Computed values

Task: estimate the DFT-HSE06 result for the H–Y complex (H$_{i}$–Y$_{Hf}$) in polar orthorhombic hafnium oxide [Pca2$_1$].
Answer: total magnetic moment in charge state +1 1 Bohr magnetons, total magnetic moment in charge state 0 0 Bohr magnetons and total magnetic moment in charge state -2 0 Bohr magnetons

Task: estimate the DFT-HSE06 result for the Si–Mg complex (Si$_{Ga}$–Mg$_{Ga}$) in zincblende gallium arsenide [F$\bar{4}$3m].
Answer: total magnetic moment in charge state 0 0 Bohr magnetons

Task: estimate the DFT-HSE06 result for interstitial O next to interstitial O in beta-Si3N4 [P63/m] (remark: O_i–O_i(-4) may not be converged; O_i–O_i can rearrange into a lower defect).
Answer: total magnetic moment in charge state -4 0 Bohr magnetons

Q: What does DFT-HSE06 give for the Sc–Al complex (Sc$_{Ga}$–Al$_{Ga}$) in hexagonal gallium nitride?
A: The total magnetic moment in charge state 0 is 0 Bohr magnetons.

Task: estimate the DFT-HSE06 result for the N–C complex (N$_{i}$–C$_{Si}$) in diamond cubic silicon [Fd$\bar{3}$m].
Answer: total magnetic moment in charge state +1 0 Bohr magnetons, total magnetic moment in charge state 0 1 Bohr magnetons and total magnetic moment in charge state -1 0 Bohr magnetons